Calculated properties

DFT-r2SCAN predicts that CaTeO₄ (Pbcn) has a strongest infrared line wavenumber of 361 1/cm, a band strength A of the most intense IR absorption of 434 km/mol, an infrared intensity sum of 3556 km/mol and a highest polar LO phonon frequency of 803 1/cm.
r²SCAN with hybrid band edges gives amorphous Al0.6Sr0.4O1.3 on Ge (remark: a learned potential made the glass; this method failed its lab check) a conduction-band offset ΔE_c (insulator minus the semiconductor) of 2.557 eV and a valence-band offset ΔE_v (barrier for holes from the semiconductor into the insulator) of 2.981 eV.